Simulation summary

- Be3HgS3Se [P3m1]: SevenNet-0+D3(BJ) (machine-learned potential) elastic stiffness constant C44 22.44 GPa, Poisson's ratio (Voigt–Reuss–Hill average) 0.310, longitudinal sound speed in the polycrystalline material 4.674 km/s, transverse wave speed c_T in a polycrystalline solid 2.451 km/s, Debye temperature Θ_D from the average sound velocity 316.5 K
- La2Cu2Ga [Immm]: r2SCAN avg. Bader charge (La) 1.19 e, avg. Bader charge (Cu) -0.76 e, avg. Bader charge (Ga) -0.85 e
- MnSn2Se3 [Pnma]: HSE06 computed smallest direct gap 0.82 eV, bandgap calculated with spin–orbit coupling (SOC) 0.79 eV
- SrSn2O3 [Pcca], free holes: HSE06 + spin-orbit coupling largest ratio of power factor to scattering time at 300 K 5.2 ×10¹⁰ W/(m K² s), largest ratio of power factor to scattering time at 600 K 12 ×10¹⁰ W/(m K² s), largest ratio of power factor to scattering time at 900 K 15 ×10¹⁰ W/(m K² s)
- ordered PtIn0.5Al0.5 [Pmmm]: r2SCAN EFG tensor eigenvalue V_zz for In 4.87 ×10²¹ V/m², asymmetry parameter of the electric field gradient at In 0.48, modulus of the indium nuclear quadrupole coupling e²Qq/h 90.8 MHz, highest NQR transition frequency for In 14.9 MHz, EFG tensor eigenvalue V_zz for Al -0.71 ×10²¹ V/m², asymmetry parameter of the electric field gradient at Al 0.39
- CaAg2GeSe4 [I222], electron transport: HSE06 + spin-orbit coupling thermopower at 900 K for a doping level of 1e+18 cm⁻³ -341 μV K⁻¹, thermopower at 900 K for a doping level of 1e+19 cm⁻³ -338 μV K⁻¹, thermopower at 900 K for a doping level of 1e+20 cm⁻³ -176 μV K⁻¹, thermopower at 900 K for a doping level of 1e+21 cm⁻³ -89 μV K⁻¹
- Rb2Be2Si2O7 [Pnn2], electron transport: HSE06 + spin-orbit coupling largest ratio of power factor to scattering time at 600 K 8.1 ×10¹⁰ W/(m K² s), largest ratio of power factor to scattering time at 900 K 15 ×10¹⁰ W/(m K² s)
- Rb3CdPu2O9 [Cm]: r2SCAN shifted to the HSE06 gap 589 nm refractive index along an indicatrix axis inclined at 21° to a 2.32, refractive index n_b at 589 nm 2.41, n at 589 nm along the indicatrix axis 22° from the crystallographic c axis 2.43